Calculated properties

When AgMnS2 (space group P6_3/mmc, hexagonal) is calculated with MACE-MPA-0 (machine-learned potential), the formation energy is -0.41 eV per atom.

We ran PET-OMat-S (machine-learned potential) on MgHf2Pd3 (space group P4/mmm) and found that its formation energy is -0.68 eV per atom.

When PbSb2O6-type CaSb2O6 (space group P-31m) is calculated with LDA, the formation energy is -2.08 eV per atom.

We ran r²SCAN on Ti2V5Mo2 (space group C2/m, monoclinic) and found that its formation energy is -0.03 eV per atom.

When Ti6ZnC4 (space group Cmcm, orthorhombic) is calculated with r²SCAN, the formation energy is -0.82 eV per atom.

When MnCo2AuN (space group P4/mmm) is calculated with GGA-PBEsol, the formation energy is -0.14 eV per atom.

When LiSr2AuO4 (space group P4/mmm, tetragonal) is calculated with vdW-DF2, the formation energy is -2.23 eV per atom.

When Ti3NbCo4Ni2Al2 (space group Cm, monoclinic) is calculated with GGA-PBEsol, the formation energy is -0.42 eV per atom.

When CaCuScTe2S (space group Cmcm, orthorhombic) is calculated with r²SCAN, the formation energy is -1.40 eV per atom.

We ran GGA-PBEsol on Sn3CGe2 (space group I-4m2, tetragonal) and found that its formation energy is 0.46 eV per atom.

We ran HSE on MnSnO4 (space group Cmmm) and found that its formation energy is -1.60 eV per atom.

When FrLa2CuS4 (space group Cmcm, orthorhombic) is calculated with r²SCAN+rVV10, the formation energy is -1.94 eV per atom.